Computed values

According to r2SCAN, delafossite NdCuO₂ (at 300 K) has a third- to second-order force ratio F3/F2 in percent at classical thermal displacements of 20, a 100 × τ_4ph⁻¹/τ_total⁻¹ for heat-carrying modes of 28 and a percentage contribution of tunneling to thermal conductivity of 2.
At the HSE06+BSE level, ZrSnO4 in I-4m2 shows an Eb (lowest direct exciton) of 0.562 eV and a refractive index n at 589 nm with electron-hole interaction of 2.026.
According to HSE06, BSiGeAs in I212121 (1 + 1 superlattice) has a formation energy per atom of -0.03 eV per atom.
At the MACE-MPA-0 (machine-learned potential) level, SrSnHgO₂Br₂ in Cm, monoclinic shows a lowest zone-center optical phonon frequency (negative if imaginary) of 48.82 1/cm.
At the r2SCAN+rVV10 level, amorphous As-Se-Te-Ge (29 at.% Se, 23 at.% Te and 17 at.% Ge, balance As) (remark: a learned potential made the glass) shows an ion-clamped dielectric constant of 10.8 and an ε(0) of 15.7.
According to r2SCAN+rVV10, SrCu in P63/mmc (remark: metallic, and in good metals electrons carry most of the heat) has an electronic contribution to the thermal conductivity (WF law, PBEsol, 300 K) of 58 W m-1 K-1, a B/G of 2.35, a longitudinal sound velocity vL of 3.17 km/s, a vt of 1.65 km/s, an average speed of sound of 1.85 km/s, a Debye temp. of 176 K and a minimum lattice contribution to the thermal conductivity of 0.37 W m-1 K-1.
At the PBEsol level, BaCd₃Se₄ in P6₃/mmc, hexagonal shows a conduction-band effective mass of 0.26 m0.
According to r2SCAN, Ni₂TlPb₂Bi₄ in Pmn2₁, orthorhombic has a volume per atom of 29.3 A^3/atom.
At the r2SCAN+rVV10 level, Pt₂AuAl in P4/mmm, tetragonal (on the lattice of Pt2CuAl) shows a density of states within about 0.2 eV of the Fermi energy of 0.195 states/eV per atom.
At the r2SCAN level, Cs₂Zn₄V₄O₁₅ in C2/c, monoclinic shows an energy above hull (E_hull) of 0.0 meV atom⁻¹, a cohesive energy (E_coh) of 5.03 eV per atom and a density ρ of 3.73 g/cc.
At the r2SCAN+U+rVV10 level, Co₃CrO₈ in C2/m, monoclinic shows an energy above hull (E_hull) of 237 meV atom⁻¹ and a density ρ of 4.90 g/cc.
According to r2SCAN, PaAs in Fm3̄m, cubic has an incompressibility of 123 GPa.
According to r2SCAN0, Sr₁₆Si₇O₂₉(NO₃) in P1, triclinic has a volume per atom of 13.8 A^3/atom.
At the r2SCAN level, NaCa₂Al₂(PO₄)₂(OH)F₄·2H₂O in P2₁/m, monoclinic (at 300 K) shows a median mean free path of heat-carrying phonons of 15 nm, a κ-weighted median phonon speed of 3.3 km/s and a median relaxation time of heat-carrying phonons of 5.0 ps.
According to r2SCAN+U, CaNiRuO₆ in C2, monoclinic has a volume dependence of the magnetic moment, ∂ln m/∂ln V of 0.08.
According to r2SCAN+rVV10, ordered Cd₀.₅Zn₀.₅Se in Pnma, orthorhombic (remark: has imaginary modes) has a most imaginary phonon frequency of -32 1/cm and a highest phonon frequency ω_max of 246 1/cm.